KAl$_2$NbO$_6$ [R3, rhombohedral] by PBEsol => cell volume V (hexagonal axes, Z = 3) 315.5 Å³, volume per atom 10.52 Å³
ScCu$_4$Al [F-43m, cubic] by LDA => cell volume V 313.4 Å³, number of atoms in the cell 24
Ag2ThBr6 [P-31m] by optB88-vdW => cell volume V 276.4 Å³, number of formula units Z 1
Li$_3$SbTe$_4$ [I-42m, tetragonal] by r2SCAN+D3(BJ)-ATM => cell volume V 505.1 Å³, number of atoms in the cell 16
Cr$_3$FeCo$_4$ [I4/mmm, tetragonal] by MEAM (force field) => cell volume V 181.4 Å³, number of formula units Z 2
cubic hafnium oxide [Fm-3m, cubic] by LDA => cell volume V (12 atoms) 124.2 Å³
NiPt$_2$Cu$_3$ [Pmmm, orthorhombic] by r2SCAN => cell volume V 76.40 Å³, number of atoms in the cell 6
cinnabar cadmium telluride by LDA => cell volume V 179.0 Å³, number of atoms in the cell 6, volume per atom 29.84 Å³
K$_3$NaFeCl$_6$ [P2$_1$/m, monoclinic] by r2SCAN+U+rVV10 => cell volume V 881.5 Å³, number of formula units Z 2, volume per atom 40.07 Å³
TiMo$_2$B$_4$ [Immm, orthorhombic] by PET-OMAD-S (machine-learned potential) => cell volume V (14 atoms) 131.4 Å³, volume per atom 9.385 Å³
Pb$_2$ZnSi$_2$O$_7$ [P4$_2$/mnm, tetragonal] by r2SCAN => cell volume V (48 atoms) 684.5 Å³, volume per atom 14.26 Å³
WC-type ruthenium monoboride by OFR2 => cell volume V 20.07 Å³, number of atoms in the cell 2
Lu$_2$Mg$_2$Ru [I4/mmm, tetragonal] by r2SCAN => cell volume V 225.1 Å³, number of atoms in the cell 10
Ca$_4$TeO$_7$ [P2$_1$, monoclinic] by HSE06 => cell volume V 326.2 Å³, number of atoms in the cell 24, volume per atom 13.59 Å³
ordered InP$_{0.5}$Sb$_{0.5}$ [P3m1, trigonal] by PBE => cell volume V 125.1 Å³, number of atoms in the cell 4
MgZn$_4$Al$_{10}$O$_{20}$ [R3m, rhombohedral] by r2SCAN => cell volume V (hexagonal axes) 1989 Å³, number of formula units Z 6
Tb8Gd4Co5Bi [Immm] by PBE+U => cell volume V 907.9 Å³, number of atoms in the cell 36, volume per atom 25.22 Å³
La3Pt8Sb [R3m] by r2SCAN => cell volume V (hexagonal axes) 726.1 Å³, number of atoms in the cell 36
BaAg2Te2 [C2/m] by r2SCAN => cell volume V 313.2 Å³, number of atoms in the cell 10, volume per atom 31.32 Å³
Sr$_2$TaSnO$_6$ [P4/mmm, tetragonal] by MACE-MPA-0 (machine-learned potential) => cell volume V (Z = 1) 138.8 Å³
Sr3LaFe4C4 [I4mm] by r2SCAN => cell volume V 428.6 Å³, number of atoms in the cell 24
Na$_2$(NO$_2$)(NO$_3$) [P1, triclinic] by PBEsol => cell volume V 120.9 Å³, number of formula units Z 1, volume per atom 13.43 Å³
Sb4Te5Se [P2/m] by r2SCAN+rVV10 => cell volume V 319.7 Å³, number of atoms in the cell 10, volume per atom 31.97 Å³
YAsOCl [P-3m1] by r2SCAN+rVV10 => cell volume V (Z = 2) 170.0 Å³, volume per atom 21.25 Å³